DFT results

Compound  Symmetry  Theory  Result
LiBaLuO3  Cmcm, #63  r2SCAN+rVV10  cell volume V 333.6 Å³; number of atoms in the cell 24; volume per atom 13.90 Å³
PtO2  Fm-3m, #225  DFT-PBE  cell volume V 128.9 Å³; number of formula units Z 4
cubic PbTiO3  -  DFT-r2SCAN  cell volume V (Z = 1) 60.95 Å³; volume per atom 12.19 Å³
KMnSnI5  C2/c, #15  r2SCAN+U+rVV10  cell volume V 1378 Å³; number of atoms in the cell 32; volume per atom 43.05 Å³
rock-salt ZnO  Fm-3m, #225  SCAN  cell volume V (8 atoms) 77.33 Å³
NbHf3C4  Pmmm, #47  MACE-MPA-0 (machine-learned potential)  cell volume V 98.13 Å³; number of formula units Z 1
CsIClF3  Immm, #71  r2SCAN+rVV10  cell volume V 574.1 Å³; number of formula units Z 4; volume per atom 23.92 Å³
SrPd2Bi2  P4/nmm, #129  DFT-PBE  cell volume V 263.1 Å³; number of formula units Z 2; volume per atom 26.31 Å³